[r²SCAN+rVV10] TaN(100) [Fm-3m]/Cu3VSe4(110) [P-43m] stack (remark: this method failed a lab check: work of separation): ideal work of separation (W_sep) = 0.983 J/m2
[r2SCAN] orthorhombic AuNi5 [Cmmm]: total spin magnetic moment with spin-orbit coupling = 3.65 μB per formula unit
[r2SCAN] A15 OsMo3: principal EFG component V_zz at the Mo site = 2.76 ×10²¹ V/m², molybdenum electric field gradient (EFG) asymmetry parameter = 0.00, Mo quadrupolar coupling constant C_Q (absolute value) = 1.47 MHz, maximum molybdenum nuclear quadrupole resonance (NQR) frequency = 0.440 MHz, principal EFG component V_zz at the Os site = 0.00 ×10²¹ V/m²
[r²SCAN+rVV10] monoclinic SnKCl2F [P2_1/m]: m_e*[010] = 0.38 m_0, effective mass m_n* for electrons 12° away from the c axis = 1.1 m_0, effective electron mass at 12° to the a* axis = 2.2 m_0
[r2SCAN] rhombohedral Al6AuY2Ge4 [R-3m]: nearest-neighbour bond length d(Al–Ge) = 2.53 Å, nearest-neighbour bond length d(Au–Al) = 2.56 Å, nearest-neighbour bond length d(Y–Ge) = 2.97 Å
[r2SCAN] 4H-SiC with an a-Si0.7Sr0.3O1.7 overlayer (remark: a learned potential made the glass): insulator mass density ρ = 2.895 g/cm3, gate dielectric optical permittivity ε_opt = 2.362
[r²SCAN+rVV10] monoclinic InPdTe4 [C2/m]: bulk modulus K = 53 GPa
[MACE-MPA-0 (machine-learned potential)] tetragonal CoTi4Zr [P4/mmm]: elastic modulus C44 = 46.89 GPa, Poisson's ratio (Voigt–Reuss–Hill average) = 0.376, longitudinal sound speed in the polycrystalline material = 5.576 km/s, aggregate shear-wave velocity V_S = 2.489 km/s, Debye temperature derived from elastic moduli = 326.4 K
[TM] hexagonal Cu2Co3Ba [P6/mmm]: ΔE_f = 0.32 eV/atom
[r2SCAN] monoclinic AlZn2La2 [C2/m]: unscreened Drude plasma energy = 2.25 eV, lowest principal unscreened plasma frequency = 2.15 eV, lowest plasmon energy = 12.06 eV, localised surface plasmon Q factor (−ε_1/ε_2) for 633 nm light = 0.14, absorptance averaged over the solar spectrum in the opaque limit = 39 %, luminous transmittance of a 10 nm thick film = 21 %
[r²SCAN with HSE06 band edges] rhombohedral Ba2NH [R-3m], vacant H site: (0/1+) level's depth below the conduction band minimum = 0.00 eV
[r2SCAN] cubic Hf15PbO32 [Im-3m]: cell volume per atom = 10.8 Å3/atom